Compound; Space group; System; Method; Remark; Result
W2N3Br3; Pm; fixed W2N3I3 cell; rev-vdW-DF2; -; density of states N(E) averaged over approximately EF ± 0.2 eV 0.517 states/eV per atom
MgMoO4·H2O; P-1; electrons; r2SCAN + SOC; The electrons are so heavy that they may hop rather than move in bands, which the calculation assumes; "largest ratio of power factor to scattering time at 300 K 7.1 ×10¹⁰ W/(m K² s); largest ratio of power factor to scattering time at 600 K 8.4 ×10¹⁰ W/(m K² s); largest ratio of power factor to scattering time at 900 K 8.4 ×10¹⁰ W/(m K² s)"